Calculated properties

Within r2SCAN meta-GGA, Sc$_2$AlGe in P2$_1$/m, no. 11 is found to have a mean interband ε2 from 800 to 2500 nm of 23.

The (01-1) surface of C$_{30}$H$_{26}$Cu$_3$N$_4$O$_{10}$ in P-1, no. 2 (terminated by H (out of CH), with H (out of CH$_2$), half a layer of H, C, C (out of CH) and 2 H beneath, from the bulk band edges) was studied in r2SCAN+rVV10, where its surface ionization energy equals 4.8 eV.

Pd$_3$BiSb in C2/m, no. 12 was studied in r2SCAN meta-GGA, where its absorption of a small sphere in water (400 to 700 nm) equals 20 μm²/μm³ and its absorption of a small sphere in water (700 to 1350 nm) equals 4.5 μm²/μm³.

RbTl$_2$Ga$_3$F$_{12}$ in R-3m, no. 166 was studied in r2SCAN meta-GGA, where its bulk modulus equals 36 GPa.